DFT results

Within PET-OMAD-S (machine-learned potential), orthorhombic CsNa2P [Pmmn] is found to have a unit cell volume of 247.4 Å³, a number of atoms in the cell of 8 and a volume per atom of 30.92 Å³. YZnAl [Ima2] was studied in DFT-r2SCAN, where its unit cell volume (12 atoms) equals 245.6 Å³. orthorhombic CaCeGe2 [Cmcm] was studied in r²SCAN+rVV10, where its unit cell volume equals 396.8 Å³ and its number of formula units Z equals 4. monoclinic K2Cu2NpTe4 [C2/m] was studied in r²SCAN+rVV10, where its unit cell volume equals 533.3 Å³ and its number of formula units Z equals 2. Within PBE+D3, Cd5Hg3Te8 [Cm] is found to have a unit cell volume of 1123 Å³ and a number of formula units Z of 2. BiAsSe3 [R3m] was studied in optB86b-vdW, where its unit cell volume (hexagonal axes) equals 388.1 Å³ and its number of formula units Z equals 3. tetragonal Hf4Pd4TlInSb2 [I-4] was studied in DFT-r2SCAN, where its unit cell volume equals 506.8 Å³ and its number of formula units Z equals 2. tetragonal TmPt3Ni12 [P4/mmm] was studied in DFT-PBE, where its unit cell volume equals 200.2 Å³ and its number of atoms in the cell equals 16. Within rev-vdW-DF2, auricupride (Cu3Au) is found to have a unit cell volume (4 atoms) of 53.08 Å³ and a volume per atom of 13.27 Å³. monoclinic divanadium pentoxide [Cc] was studied in DFT-r2SCAN, where its unit cell volume (28 atoms) equals 533.4 Å³ and its volume per atom equals 19.05 Å³. Mn3O [P6322] was studied in rMS-RPBEl (remark: not the ground state; doubtful), where its unit cell volume equals 108.5 Å³ and its number of atoms in the cell equals 8. tetragonal Nb3Mo [P4/mmm] was studied in DFT-HSE06, where its unit cell volume equals 68.43 Å³ and its number of atoms in the cell equals 4. Within PET-OMat-S (machine-learned potential), CuFe4AlTe8 [P-42m] (remark: not the ground state) is found to have a unit cell volume of 406.2 Å³ and a number of atoms in the cell of 14. Nb5Ru4B [Cmcm] was studied in DFT-r2SCAN, where its unit cell volume (Z = 4) equals 596.8 Å³. Within DFT-PBEsol, cubic TiAg2In [F-43m] is found to have a unit cell volume (Z = 4) of 280.8 Å³. orthorhombic Sr2Rh5Sn4 [Fmmm] was studied in DFT-r2SCAN, where its unit cell volume (44 atoms) equals 969.3 Å³. Within MACE-MPA-0 (machine-learned potential), orthorhombic Ti3Co2NiSi3 [Amm2] is found to have a unit cell volume of 234.7 Å³ and a number of formula units Z of 2. CsCl-type ScPd was studied in HSEsol, where its unit cell volume equals 34.92 Å³ and its number of formula units Z equals 1. tetragonal MoAu8 [I4/mmm] was studied in PET-OMat-S (machine-learned potential), where its unit cell volume equals 320.4 Å³, its number of atoms in the cell equals 18 and its volume per atom equals 17.80 Å³. Within BLYP, alpha-molybdic anhydride [Pnma] (remark: it relaxed far from the starting structure) is found to have a unit cell volume (16 atoms) of 330.7 Å³ and a volume per atom of 20.67 Å³. Within PET-OMAD-S (machine-learned potential), orthorhombic WCrO6 [Cmm2] is found to have a unit cell volume (Z = 4) of 417.5 Å³ and a volume per atom of 13.05 Å³. rhombohedral copper indium ditelluride [R3m] was studied in DFT-PBEsol, where its unit cell volume (hexagonal axes, 12 atoms) equals 351.9 Å³. tetragonal Ba2CuSi2O7 [P-421m] was studied in DFT-r2SCAN, where its unit cell volume equals 366.5 Å³ and its number of formula units Z equals 2. Within HSE06+D3(BJ), ZrTe [P4/nmm] is found to have a unit cell volume of 90.49 Å³ and a number of formula units Z of 2. Nb5Si3 [I4/mcm] was studied in DFT-r2SCAN, where its unit cell volume equals 515.2 Å³ and its number of formula units Z equals 4. Within DFT (LDA), orthorhombic CaZn4Cu [Cmmm] is found to have a unit cell volume of 184.8 Å³ and a number of formula units Z of 2. rhombohedral Sr4Be2Al6O3(BO3)8 [R32] was studied in DFT-r2SCAN, where its unit cell volume (hexagonal axes) equals 1992 Å³ and its number of atoms in the cell equals 141. hexagonal Ba2AgZnSn2 [P-6m2] was studied in DFT-r2SCAN, where its unit cell volume (6 atoms) equals 194.9 Å³. Sn2Pb2SeTe3 [R3m] was studied in rVV10, where its unit cell volume (hexagonal axes) equals 802.4 Å³, its number of formula units Z equals 3 and its volume per atom equals 33.43 Å³. Within DFT-r2SCAN, orthorhombic Hf2TiO6 [Pbcn] is found to have a unit cell volume (36 atoms) of 411.1 Å³. Within DFT-PBEsol, hexagonal FeCo3Ni3 [P63/m] is found to have a unit cell volume (Z = 2) of 146.4 Å³. cubic Au4InAs [F-43m] was studied in MACE-MPA-0 (machine-learned potential), where its unit cell volume equals 491.9 Å³, its number of formula units Z equals 4 and its volume per atom equals 20.50 Å³.